r²SCAN gives VCo$_{2}$Pt$_{6}$ (Fmmm, no. 69) a magnetization of 0.35 T and a spin polarization at the Fermi level of -42 %. r²SCAN predicts that Y$_{2}$Co$_{3}$Ni (R$\bar{3}$m, no. 166) has a magnetization of 0.39 T and a spin polarization at the Fermi level of -26 %.